Computed values

Calculations on InAl2P3 (I-4m2) (at 6 GPa) with HSE06 yield a theoretical lowest direct bandgap of 2.450 eV.

Calculations on TlPb2YBr8 (P2/m) with r2SCAN+rVV10 yield an electron effective mass m* of 0.85 m₀.